DFT results

rhombohedral Ca3 Pd8 Pt1 (#166) by PET-OMAD-S (machine-learned potential) → volume of the conventional unit cell (hexagonal axes) 642.9 Å³, number of formula units Z 3
tetragonal Ag8 Sc2 Ti1 Zr1 (#139) by HSEsol → volume of the conventional unit cell 427.1 Å³, number of formula units Z 2
rhombohedral Cd1 Mg1 N1 Sc1 (#160) by r²SCAN → volume of the conventional unit cell (hexagonal axes) 830.5 Å³, number of atoms in the cell 48, volume per atom 17.30 Å³
rhombohedral gadolinium aluminium borate (#155) by GGA-PBE → volume of the conventional unit cell (hexagonal axes, 60 atoms) 559.8 Å³, volume per atom 9.330 Å³
rhombohedral Ag3 In1 O2 (#166) by MACE-MPA-0 (machine-learned potential) → volume of the conventional unit cell (hexagonal axes, 18 atoms) 353.2 Å³
Fe (Fm-3m) by r²SCAN (remark: doubtful) → volume of the conventional unit cell (4 atoms) 39.69 Å³
SbPS (P1) by r2SCAN+rVV10 → volume of the conventional unit cell 158.1 Å³, number of atoms in the cell 6
monoclinic As4 Ga3 In5 P4 (#8) by MACE-MPA-0+D3(BJ) (machine-learned potential) → volume of the conventional unit cell (32 atoms) 801.5 Å³
In6P5As (Cm) by r²SCAN → volume of the conventional unit cell 627.9 Å³, number of formula units Z 2
Ba3ZrNb2O9 (P-3m1) by r²SCAN → volume of the conventional unit cell (15 atoms) 211.9 Å³
Pb4Pt3Sn5O24 (P2) by HSEsol → volume of the conventional unit cell 431.6 Å³, number of formula units Z 1, volume per atom 11.99 Å³
tetragonal Bi1 In3 Se2 (#139) by r2SCAN+rVV10 → volume of the conventional unit cell (Z = 2) 321.1 Å³